DFT results

Q: What does PBE+D3 give for eitelite Na₂Mg(CO₃)₂?
A: The unit cell volume (hexagonal axes, 33 atoms) is 347.2 Å³.

Q: What does DFT-LDA give for cubic perovskite SrSiO₃?
A: The unit cell volume is 47.90 Å³, the number of atoms in the cell is 5 and the volume per atom is 9.581 Å³.

Q: What does hybrid DFT (HSE06) give for CaCl₂ in I4̄2d, #122?
A: The unit cell volume is 458.0 Å³ and the number of formula units Z is 4.

Q: What does GFN1-xTB (tight binding) give for zinc-blende Si₀.₅Ge₀.₅?
A: The unit cell volume is 185.1 Å³ and the number of atoms in the cell is 8.

Task: estimate the r2SCAN+rVV10 result for YMnF₆ in Fm3̄m, #225.
Answer: unit cell volume (32 atoms) 544.9 Å³ and volume per atom 17.03 Å³

Task: estimate the hybrid DFT (HSE06) result for Zr₂CuAsP in P3m1, #156 (remark: doubtful: the run may have ended in a false, metastable or unconverged electronic or spin state).
Answer: unit cell volume 171.3 Å³ and number of atoms in the cell 10

Task: estimate the SevenNet-l3i5 (machine-learned potential) result for BaSrPdAg in Amm2, #38.
Answer: unit cell volume 256.6 Å³, number of atoms in the cell 8 and volume per atom 32.08 Å³

Task: estimate the PET-OMAD-S (machine-learned potential) result for Mg2Hg2Zn3CuS8 in Pm.
Answer: unit cell volume (16 atoms) 337.7 Å³ and volume per atom 21.10 Å³